When Ta2CrTe2Se4 (space group No. 7) is calculated with r²SCAN+rVV10, the magnitude of the Cr spin magnetic moment with spin-orbit coupling is 2.83 μ_B and the magnitude of the Ta spin magnetic moment with spin-orbit coupling is 0.37 μ_B. We ran r²SCAN on Ca4K3F12 (space group No. 204) and found that its average volume per atom is 17.9 A^3/atom. When Bi2In3Ag (space group No. 63) is calculated with r²SCAN+rVV10, the Ag 4d partial density of states at the Fermi level per eV per Ag atom is 0.050, the In 5s partial density of states at the Fermi level per eV per In atom is 0.12, the In 5p partial density of states at the Fermi level per eV per In atom is 0.22, the Bi 6s partial density of states at the Fermi level per eV per Bi atom is 0.031 and the Bi 6p partial density of states at the Fermi level per eV per Bi atom is 0.44. We ran r²SCAN on CuLu2BaO5 (space group No. 62) and found that its electron effective mass for density of states calculations is 11 m0, its effective conduction band density of states (300 K) is 9.5e+20 per cm³, its energy offset of the next same-spin conduction band is 0.00 eV, its effective hole mass is 12 m0, its hole DOS effective mass is 14 m0 and its effective density of states in the valence band at 300 K is 1.3e+21 per cm³. When Ca4N4ClF (space group No. 5) is calculated with r²SCAN, the volumetric mass density is 2.819 g cm⁻³, the mean nearest-neighbour distance is 1.949 Å, the lattice parameter along the a axis is 13.25 Å, the b is 3.913 Å, the c is 6.354 Å and the angle between the a and c axes of the conventional cell is 104.6 degrees. We ran r²SCAN on TcKF5 (space group No. 15) and found that its average volume per atom is 18.5 A^3/atom. We ran HSE06 on substitutional S on the O site (S_O) in V2O9Se2 (space group No. 14) (4e site (0.06, 0.54, 0.84)) (remark: further charges may be stable) and found that its (4+/2+) thermodynamic transition level above the valence band edge is 1.64 eV, its (4+/2+) thermodynamic transition level below the conduction band edge is 1.67 eV, its (2+/0) thermodynamic transition level above the valence band edge is 1.78 eV and its (2+/0) thermodynamic transition level below the conduction band edge is 1.53 eV. We ran r²SCAN+rVV10 on KAcTe4 (space group P4/nbm) and found that its average volume of potassium atoms by Bader partitioning is 22.3 Å3, its average volume of actinium atoms by Bader partitioning is 26.5 Å3 and its average volume of tellurium atoms by Bader partitioning is 43.5 Å3. We ran r²SCAN+rVV10 on NbTa9SeS3 (space group No. 99) and found that its ratio of absorption cross-section to particle volume for a small sphere suspended in water at wavelengths of 400 to 700 nm is 15 μm²/μm³ and its ratio of absorption cross-section to particle volume for a small sphere suspended in water at wavelengths of 700 to 1350 nm is 5.0 μm²/μm³. When ZnRhMg2 (space group No. 6) is calculated with r²SCAN, the calculated energy band gap is 0.00 eV. When Sn2PdBa (space group No. 62) is calculated with r²SCAN, the E_f is -0.63 eV atom⁻¹. When Sr2ZrTiO6 (space group P4mm) is calculated with r²SCAN, the electron effective mass for density of states calculations is 1.8 m0, the effective conduction band density of states (300 K) is 6.3e+19 per cm³, the energy difference between the first and second conduction bands is 0.83 eV, the effective hole mass is 1.8 m0, the hole DOS effective mass is 3.6 m0 and the effective density of states in the valence band at 300 K is 1.7e+20 per cm³. When a C interstitial defect (C_i) in IrScO4 (space group No. 14) is calculated with r²SCAN (remark: may include the filling of a band, with the framework broken), the binding energy (BE) of one additional C atom is -0.07 eV. We ran r²SCAN+rVV10 on SiAsSe (space group No. 52) and found that its average frequency weighted by the Si partial VDOS is 351 cm^-1, its average frequency weighted by the As partial VDOS is 169 cm^-1 and its average frequency weighted by the Se partial VDOS is 144 cm^-1. We ran r²SCAN with spin–orbit coupling on Sn2CuAs3 (space group No. 9) (remark: The undoped crystal's own electrons and holes change the coefficient by 10 μV/K or more up to 10¹⁹ per cm³ at 300 K, up to 10²⁰ at 600 K and up to 10²⁰ at 900 K, and the second set's often at heavier doping and lower temperature too. Those values, of which some even have their sign reversed, hang on the overlap, and on giving electrons and holes the same relaxation time. r2SCAN can close a real gap) and found that its 300 K conductivity-to-relaxation-time ratio (undoped) is 2.6 ×10¹⁸ per Ω m s, its 600 K conductivity-to-relaxation-time ratio (undoped) is 7.0 ×10¹⁸ per Ω m s and its 900 K conductivity-to-relaxation-time ratio (undoped) is 13 ×10¹⁸ per Ω m s. We ran r²SCAN with HSE06's shift on amorphous Ta57Bi22Hf21 oxide (remark: a learned potential made the glass) and found that its calculated optical band gap (Tauc) is 4.325 eV and its real part of the refractive index at 633 nm is 2.191.